First-principles data

ScGa2RhO6 (space group Cm), (4 0 -1) slab / r²SCAN / surface energy per unit area: 1.58 J m-2
NaU2Hf4P7 (space group P63/mmc), (0001) slab / r²SCAN / surface energy per unit area: 0.66 J m-2